Simulation summary

[r²SCAN] Y6InAl in P4/mmm: log-log slope of magnetic moment versus volume = 1.22, bulk modulus under hydrostatic loading = 49.0 GPa
[r2SCAN+rVV10] KMnTe2 in I-4m2: log-log slope of magnetic moment versus volume = 0.33, bulk modulus under hydrostatic loading = 25.9 GPa
[r²SCAN] YCrFeSi2 in I-4m2: log-log slope of magnetic moment versus volume = 0.95, bulk modulus under hydrostatic loading = 129 GPa
[r²SCAN] La2CoNi in Amm2: log-log slope of magnetic moment versus volume = 1.08, bulk modulus under hydrostatic loading = 38.9 GPa
[r²SCAN] WCo3 in I4/mmm: log-log slope of magnetic moment versus volume = 1.72, bulk modulus under hydrostatic loading = 277 GPa
[r²SCAN] Y2ScCBi in P4/mmm: log-log slope of magnetic moment versus volume = 5.92, bulk modulus under hydrostatic loading = 83.7 GPa
[r²SCAN] Ba6Ca in R-3m: log-log slope of magnetic moment versus volume = 0.10, bulk modulus under hydrostatic loading = 9.2 GPa
[r2SCAN+U] La16Ni8O33 in I-4: log-log slope of magnetic moment versus volume = 0.11, bulk modulus under hydrostatic loading = 130 GPa
[r2SCAN+rVV10] Mn2Se3S in Pm: log-log slope of magnetic moment versus volume = 0.14, bulk modulus under hydrostatic loading = 27.1 GPa
[r2SCAN+rVV10] La8PtP3Te4 in R-3m: log-log slope of magnetic moment versus volume = 2.63, bulk modulus under hydrostatic loading = 65.5 GPa
[r²SCAN] Ti3Pd2In3 in P-62m: log-log slope of magnetic moment versus volume = 1.81, bulk modulus under hydrostatic loading = 119 GPa
[r²SCAN] Ti5MnCo4 in P4/mmm: log-log slope of magnetic moment versus volume = 2.68, bulk modulus under hydrostatic loading = 167 GPa
[r2SCAN+U] NiGeAsO6 in P-31c: log-log slope of magnetic moment versus volume = 0.02, bulk modulus under hydrostatic loading = 166 GPa
[r2SCAN+U] NiPtSbO6 in P4_2nm: log-log slope of magnetic moment versus volume = 0.00, bulk modulus under hydrostatic loading = 208 GPa
[r²SCAN] Cu3Mn3S8 in R-3m: log-log slope of magnetic moment versus volume = 1.50, bulk modulus under hydrostatic loading = 85.1 GPa
[r²SCAN] NdMnSi2 in Cmcm (remark: 4f moments left out): log-log slope of magnetic moment versus volume = 1.33, bulk modulus under hydrostatic loading = 83.3 GPa